PET-MAD-S 1.6+D3(BJ) (machine-learned potential) gives BeNbOsGa (space group #216) (remark: without LO-TO splitting) a highest Γ-point phonon frequency of 270 1/cm.
r2SCAN+rVV10 gives RbSrPuCl₆ (space group #163) an abs(m_spin) on Pu (SOC) of 4.55 Bohr magnetons and a total spin magnetic moment with spin-orbit coupling of 4.86 μB per formula unit.
DFT (r2SCAN) predicts that V₂RhIr₅ (space group #38) has a N_3d(EF) of V in states/(eV·V atom) of 0.29, a N_4d(EF) of Rh in states/(eV·Rh atom) of 0.37 and a N_5d(EF) of Ir in states/(eV·Ir atom) of 0.35.
r2SCAN+SOC predicts that SrZnPF (space group #129) (remark: The undoped crystal's own electrons and holes change the coefficient by 10 μV/K or more up to 10¹⁸ per cm³ at 900 K, and the second set's often at heavier doping and lower temperature too. Those values hang on the gap, and on giving electrons and holes the same relaxation time. r2SCAN usually makes a gap too narrow. HSE06 gives these bands a gap of 1.69 eV) has a Seebeck coefficient α at 600 K without doping of -340 μV K⁻¹ and a Seebeck coefficient α at 900 K without doping of -195 μV K⁻¹.
DFT (r2SCAN) gives the (11-20) surface of BaSrF2 (space group R-3m) (8.8 Å film) an electronic density of states near the Fermi level (within about 0.2 eV) of 0.317 states/eV per atom.
DFT (r2SCAN) gives Rh₂Zn (space group #8) a heat of formation of -0.2 eV atom⁻¹.
DFT (r2SCAN) gives SrCoRuP₂ (space group #119) a Co NQCC (absolute value) of 14.8 MHz, a highest NQR transition frequency for Co of 3.17 MHz, a principal component of the electric field gradient at the ruthenium site of 2.59 ×10²¹ V/m², an asymmetry parameter of the electric field gradient at Ru of 0.00, a Ru NQCC (absolute value) of 28.8 MHz and a highest NQR transition frequency for Ru of 8.63 MHz.
r2SCAN+rVV10 predicts that magnesium oxide (space group #194) has a heat of formation of -2.9 eV atom⁻¹. When MgO (NaCl type, Fm-3m) is measured, the formation enthalpy is -601.7 kJ/mol, or -3.118 eV/atom (298 K).
DFT-PBEsol gives the (110) surface of Nb8In (space group I4/mmm) (13.9 Å film) a workfunction of 4.6 eV.
r2SCAN+SOC gives the (101) surface of Y3ScAg2 (space group P4/mmm) (13.6 Å film) a workfunction of 3.4 eV.
hybrid DFT (HSE06) gives MnSi₈As₇S₈ (space group #1) a calculated band-gap energy of 0.6 eV.
r2SCAN+rVV10 predicts that a-Ta₀.₅₂Ga₀.₂₆Ti₀.₂₂Ox (remark: a learned potential made the glass) has a mass density ρm of 6.38 g/cm^3.
HSE12 predicts that a (010)-oriented film of PtPd₄Bi (about 8 Å thick (on the ordered crystal's own axes), with Au for the outermost Pd) has a workfunction of 4.9 eV.
DFT (r2SCAN) gives La₂RhPd₃Sn₄ (space group #115) a number of electrons in occupied 4d states per Pd atom of 9.3, an occupied Pd 4d band center relative to the Fermi level of -3.49 eV, a number of electrons in occupied 5s states per Sn atom of 1.4, an occupied Sn 5s band center relative to the Fermi level of -7.76 eV, a number of electrons in occupied 5p states per Sn atom of 2.7 and an occupied Sn 5p band center relative to the Fermi level of -2.95 eV.
DFT-PBEsol gives TiGeO₄ (space group #88) a lowest optical phonon frequency at Γ (imaginary shown as negative) of 121.2 1/cm.
DFT (r2SCAN) gives the (105) surface of LaMn2Si2 (space group I4/mmm) a surface energy per unit area of 1.4 J/m^2.